Simulation summary

| formula | symmetry | case | experiment | functional | result |
|---|---|---|---|---|---|
| CoCr5S8 | I-4m2 | transition: Curie | - | r²SCAN fit to orders | mean-field Curie temperature by the fit to orders 483 K; magnon bandwidth by the fit to orders 123 meV; spin-wave stiffness by the fit to orders 259 meV Å² |
| Ac2CoMnO6 | Fm-3m | - | - | r²SCAN+U fit to orders, mean field | mean-field Curie temperature by the fit to orders 527 K |
| MnGa₄O₈ | C2/m, monoclinic | - | - | r²SCAN+U fit to orders, mean field | mean-field Curie temperature by the fit to orders 94 K |
| MnBr2 | C2/m | transition: Curie | MnBr2 (P-3m1): Curie-Weiss temperature = -2 K (fit 70-180 K) | r²SCAN+U+rVV10 fit to orders | mean-field Curie temperature by the fit to orders 89 K; Curie-Weiss temperature by the fit to orders -68 K; magnon bandwidth by the fit to orders 14 meV |
| Bi2CoMnO6 | R3 | - | - | r²SCAN+U fit to orders, mean field | mean-field Curie temperature by the fit to orders 230 K |
| K₂Mn₄As₃F | I4̄m2, tetragonal | transition: Curie | - | r²SCAN+rVV10 fit to orders, mean field | mean-field Curie temperature by the fit to orders 1038 K |
| YBiCr₂O₈ | F222, orthorhombic | - | - | r²SCAN+U fit to orders, mean field | mean-field Curie temperature by the fit to orders 81 K |
| Cr₂VWO₈ | C2/m, monoclinic | - | - | r²SCAN+U fit to orders, mean field | mean-field Curie temperature by the fit to orders 149 K |
| GdFeO3-type bismuth manganite | - | transition: Curie | BiMnO3 (monoclinic distorted perovskite): Curie-Weiss temperature = 110 K (magnetic susceptibility) | r²SCAN+U fit to orders | mean-field Curie temperature by the fit to orders 270 K; Curie-Weiss temperature by the fit to orders 270 K; magnon bandwidth by the fit to orders 72 meV; spin-wave stiffness by the fit to orders 79 meV Å² |